Simulation summary

* Zn9Sr2Ba (space group R-3m): r2SCAN meta-GGA states at the Fermi level per eV per atom of its element (Ba 5d) 0.76, states at the Fermi level per eV per atom of its element (Sr 4d) 0.75, states at the Fermi level per eV per atom of its element (Zn 3d) 0.007
* Co3Y2 (space group Immm): r2SCAN meta-GGA states at the Fermi level per eV per atom of its element (Y 4d) 0.42, states at the Fermi level per eV per atom of its element (Co 3d) 0.44
* CoCrNb (space group Imma): r2SCAN meta-GGA states at the Fermi level per eV per atom of its element (Nb 4d) 1.04, states at the Fermi level per eV per atom of its element (Cr 3d) 0.87, states at the Fermi level per eV per atom of its element (Co 3d) 0.75
* HgSb2 (space group I41/amd): r2SCAN+rVV10 states at the Fermi level per eV per atom of its element (Hg 5d) 0.026, states at the Fermi level per eV per atom of its element (Sb 5s) 0.031, states at the Fermi level per eV per atom of its element (Sb 5p) 0.41
* CuTiGeAs (space group P4/nmm): r2SCAN meta-GGA states at the Fermi level per eV per atom of its element (Ti 3d) 0.52, states at the Fermi level per eV per atom of its element (Cu 3d) 0.040, states at the Fermi level per eV per atom of its element (Ge 4s) 0.022, states at the Fermi level per eV per atom of its element (Ge 4p) 0.11, states at the Fermi level per eV per atom of its element (As 4s) 0.003, states at the Fermi level per eV per atom of its element (As 4p) 0.097
* In2AsSe (space group R-3m): r2SCAN meta-GGA states at the Fermi level per eV per atom of its element (In 5s) 0.15, states at the Fermi level per eV per atom of its element (In 5p) 0.094, states at the Fermi level per eV per atom of its element (As 4s) 0.012, states at the Fermi level per eV per atom of its element (As 4p) 0.14, states at the Fermi level per eV per atom of its element (Se 4p) 0.099
* Zn6Ir5Mg (space group Immm): r2SCAN meta-GGA states at the Fermi level per eV per atom of its element (Ir 5d) 0.42, states at the Fermi level per eV per atom of its element (Zn 3d) 0.018
* La2Rh4ZnSi3 (space group P-4m2): r2SCAN meta-GGA states at the Fermi level per eV per atom of its element (La 5d) 0.90, states at the Fermi level per eV per atom of its element (La 4f) 0.099, states at the Fermi level per eV per atom of its element (Rh 4d) 0.49, states at the Fermi level per eV per atom of its element (Zn 3d) 0.020, states at the Fermi level per eV per atom of its element (Si 3p) 0.58